Simulation summary

Q: What does r²SCAN give for NdZrAs (P4/nmm) (remark: 4f moments left out)?
A: The total spin moment is 0.53 μB/formula unit.

Q: What does r²SCAN give for Rb₃KMg₂F₉ (P3̄m1)?
A: The magnetic moment is 1.00 μB/formula unit.